We ran r2SCAN on BaGaSn2 [P4/nmm, tetragonal] and found that its mean atomic volume is 31.5 Å³/atom. We ran r2SCAN on AgP4Br [P-1, triclinic] and found that its mean atomic volume is 23.0 Å³/atom.